Computed values

Compound & Symmetry & Method & Result \\
\hline
triclinic GaSe$_2$ & P-1 & r2SCAN+rVV10 & unit cell volume 153.8 Å³; number of formula units Z 2; volume per atom 25.63 Å³ \\
BaPtO3 & C2/m, monoclinic & MACE-MPA-0 (machine-learned potential) & unit cell volume (Z = 4) 322.2 Å³; volume per atom 16.11 Å³ \\
tetragonal SnCdSe$_2$ & P4/mmm & MS2 & unit cell volume (Z = 1) 97.83 Å³ \\
orthorhombic SrCaSe$_3$S & Aem2 & mBEEF & unit cell volume 624.0 Å³; number of formula units Z 4 \\
cubic dimagnesium iron hexahydride (Mg$_2$FeH$_6$) & Fm-3m & MACE-MPA-0 (machine-learned potential) & unit cell volume (36 atoms) 259.3 Å³ \\
HfZr2Se6 & Immm & MACE-MPA-0 (machine-learned potential) & unit cell volume 417.8 Å³; number of atoms in the cell 18; volume per atom 23.21 Å³ \\
cubic wolfram (W) & Fd-3m & PET-OMat-S (machine-learned potential) & unit cell volume (24 atoms) 403.7 Å³; volume per atom 16.82 Å³ \\
triclinic La$_{12}$Sn$_5$S$_{28}$ & P1 & r2SCAN+rVV10 & unit cell volume (45 atoms) 1112 Å³ \\